Simulation summary

Formula & Symmetry & Functional & Result \\
\hline
Pt₂Pd₂Ni & R3̄m, No. 166 & r2SCAN & Ni spin moment magnitude (with SOC) 1.13 μB; Pd spin moment magnitude (with SOC) 0.33 μB; Pt spin moment magnitude (with SOC) 0.27 μB; net μ_spin (SOC) 2.23 μB per formula unit \\
Ga₁₀IrLa₂ & I4/mmm, No. 139 & r2SCAN & reflectance at 450 nm 59 %; reflectance at 550 nm 61 %; reflectance at 633 nm 61 %; reflectance at 650 nm 61 % \\
ZnLiPtPd & I4/mmm, No. 139 & PET-OMAD-S (machine-learned potential) & incompressibility 130 GPa \\
Bi₂Y₃Se & Immm, No. 71 & r2SCAN+rVV10 & bare plasma frequency ω_pl 3.60 eV; √⟨v_F²⟩ 6.66 ×10⁵ m/s; bulk resistivity × electron mean free path 26.1 ×10⁻¹⁶ Ω m²; lowest plasma frequency ω_p 3.43 eV; largest principal plasma frequency 3.81 eV; ρλ along the most favorable axis 24.7 ×10⁻¹⁶ Ω m² \\